| Formula | Space group | System | Method | Result |
|---|---|---|---|---|
| CrCo2InC | P4/mmm | - | r2SCAN+SOC | spin magnetisation 0.82 T |
| monoclinic BiYS3 | P21/m | T = 600 K | r2SCAN+rVV10 | cubic forces at classical thermal displacements percent of harmonic 26; four phonon percent of heat carrying phonons scattering 9; tunnelling percent of conductivity 10 |